Compound; Space group; Theory; Result
difluorobenzene; P2_1/c; r²SCAN+rVV10; "hole effective mass along [001] 1.4 m_e; hole effective mass along the b axis 2.5 m_e"
Cs4P2Se6·4H2O; Pnnm; r²SCAN; "hole effective mass along [001] 0.89 m_e; hole effective mass along the b axis 2.7 m_e; hole effective mass along the a axis 7.3 m_e"
LaTlNa2Cl6; R3; r²SCAN+rVV10; "effective hole mass parallel to the ab plane 4.5 m_e; hole effective mass along [001] 5.6 m_e"
C30H30HgN4; P-1; r²SCAN+rVV10; "[01−1] hole mass 2.2 m_e; effective mass of holes at 11° to the bc-plane normal 20 m_e"
BiInO3; Pna21; r²SCAN; "hole effective mass along [001] 2.3 m_e; hole effective mass along the b axis 3.7 m_e; hole effective mass along the a axis 4.1 m_e"
InBi2S4Cl; C2/m; r²SCAN+rVV10; "m* of holes at 4° from the a-axis 0.53 m_e; hole effective mass along the b axis 0.61 m_e; hole eff. mass (4° from ab-plane normal) 3.0 m_e"
C17H15ClN2O5; P-1; r²SCAN+rVV10; "hole effective mass along the b axis 1.0 m_e; effective mass of holes at 6° to the bc-plane normal 10 m_e"
V4Ca3SrO12; Pm; r²SCAN+U; "[101] hole mass 3.4 m_e; hole effective mass along the b axis 6.5 m_e; [10−1] hole mass 7.2 m_e"
NiZnF5; P2_1/c; r²SCAN+U; "hole effective mass perpendicular to the bc plane 7.1 m_e; hole effective mass along the b axis 12 m_e; hole effective mass along [001] 16 m_e"
Tl3Na2RbCl6; C2/m; r²SCAN+rVV10; "mh* at 20° from [10−1] 1.5 m_e; hole effective mass along the b axis 2.5 m_e; mh* at 21° from [101] 4.1 m_e"
MoWTe2Se2; P-6m2; r²SCAN+rVV10; "effective hole mass parallel to the ab plane 0.55 m_e; hole effective mass along [001] 8.7 m_e"
Ca3Ag2Br8; C2/m; r²SCAN+rVV10; "hole effective mass along the b axis 4.2 m_e; effective mass of holes at 4° to the bc-plane normal 6.0 m_e; hole effective mass at 4 degrees from the crystallographic c direction 10 m_e"
Zr6K2O13; C2/m; r²SCAN; "hole effective mass at 16 degrees from the crystallographic c direction 6.2 m_e; hole effective mass along the b axis 10 m_e; effective mass of holes at 16° to the bc-plane normal 14 m_e"
CeTcH4; Ama2; r²SCAN; "hole effective mass along [001] 12 m_e; hole effective mass along the b axis 48 m_e"
NpLiK2S4; P2/m; r²SCAN; hole effective mass along the b axis 1.1 m_e
PbTl3I5; P2_12_12_1; r²SCAN+rVV10; "hole effective mass along the b axis 1.8 m_e; hole effective mass along [001] 2.3 m_e; hole effective mass along the a axis 5.4 m_e"
bismuth iron oxide; Pm; r²SCAN+U; "hole effective mass along the a axis 0.80 m_e; hole effective mass along the b axis 1.3 m_e; out-of-plane hole effective mass (⊥ ab) 5.8 m_e"
ZnPuPO; R-3m; r²SCAN; "effective hole mass parallel to the ab plane 3.5 m_e; hole effective mass along [001] 0.83 m_e"
Ca2ZnN2; I4/mmm; r²SCAN; "effective hole mass parallel to the ab plane 0.78 m_e; hole effective mass along [001] 4.4 m_e"
PuIn2KI6; R3; r²SCAN+rVV10; "effective hole mass parallel to the ab plane 0.87 m_e; hole effective mass along [001] 1.6 m_e"
Ag2CeSrBr8; P-1; r²SCAN+rVV10; "hole eff. mass (18° from ab-plane normal) 1.5 m_e; mh* at 15° from [110] 2.8 m_e; mh* at 17° from [1−10] 12 m_e"
CuLiNa3TeO6; C2; r²SCAN; "m* of holes at 2° from the a-axis 6.7 m_e; hole effective mass along the b axis 34 m_e"
LaY7O12; I212121; r²SCAN; "hole effective mass along the b axis 3.3 m_e; hole effective mass along the a axis 5.1 m_e; hole effective mass along [001] 6.7 m_e"
PaBaRb2S4; P2/m; r²SCAN+rVV10; "hole effective mass along the b axis 9.8 m_e; m* of holes at 6° from the a-axis 47 m_e"